Q: What does SevenNet-0 (machine-learned potential) give for Co$_6$PtGe$_4$ (#156)?
A: The unit cell volume (11 atoms) is 147.5 Å³.

Q: What does r²SCAN give for Zn$_{12}$Bi (#139)?
A: The unit cell volume is 411.8 Å³ and the number of atoms in the cell is 26.

Q: What does r²SCAN give for Zn$_2$CdSe$_3$ (#36)?
A: The unit cell volume is 591.0 Å³, the number of atoms in the cell is 24 and the volume per atom is 24.62 Å³.

Task: estimate the r²SCAN result for sillimanite (Al$_2$SiO$_5$) (#62).
Answer: unit cell volume 332.2 Å³ and number of atoms in the cell 32

Q: What does r²SCAN give for AgGeIrO$_6$ (#15)?
A: The unit cell volume is 414.0 Å³ and the number of atoms in the cell is 36.

Task: estimate the r2SCAN+U result for UCs2I2Br4 (I4/mmm).
Answer: unit cell volume 771.8 Å³ and number of atoms in the cell 18

Task: estimate the r²SCAN result for SrCu$_2$P$_4$ (#139).
Answer: unit cell volume 258.4 Å³ and number of formula units Z 2

Q: What does GGA-PBEsol give for AgBiSeTe (#160)?
A: The unit cell volume (hexagonal axes) is 381.9 Å³ and the number of atoms in the cell is 12.

Task: estimate the r2SCAN+rVV10 result for AgScS$_2$ (#160).
Answer: unit cell volume (hexagonal axes, 12 atoms) 246.7 Å³ and volume per atom 20.56 Å³

Q: What does GGA-PBEsol give for Mg$_2$CdSnS$_4$ (#160)?
A: The unit cell volume (hexagonal axes) is 471.4 Å³ and the number of atoms in the cell is 24.

Task: estimate the r²SCAN result for Cd$_2$GeSiP$_4$ (#82).
Answer: unit cell volume 349.0 Å³, number of formula units Z 2 and volume per atom 21.81 Å³

Task: estimate the WC result for Cd$_5$S$_2$Se$_3$ (#139).
Answer: unit cell volume 428.7 Å³, number of formula units Z 2 and volume per atom 21.44 Å³